First-principles data

r²SCAN run on CuPtTaO6 (P42nm, tetragonal) finished: electron density of states mass = 5.9 m_e, effective density of conduction states at 300 K = 3.6e+20 per cm³, distance to the next conduction band of its spin = 0.00 eV, hole mass = 3.8 m_e, hole density of states mass = 6.6 m_e, effective density of valence states at 300 K = 4.2e+20 per cm³
r²SCAN run on BaCu(PO4)Cl (P212121, orthorhombic) finished: electron density of states mass = 13 m_e, effective density of conduction states at 300 K = 1.2e+21 per cm³, distance to the next conduction band of its spin = 0.00 eV, hole mass = 6.7 m_e, hole density of states mass = 6.6 m_e, effective density of valence states at 300 K = 4.3e+20 per cm³